We ran r2SCAN+rVV10 on NbCuTl₂Se₄ [Fddd, #70] and found that its unit cell volume is 1770 Å³ and its number of atoms in the cell is 64.
We ran r2SCAN+rVV10 on Hf₂CoTe₂ [P6₃/mmc, #194] and found that its unit cell volume (Z = 2) is 243.2 Å³ and its volume per atom is 24.32 Å³.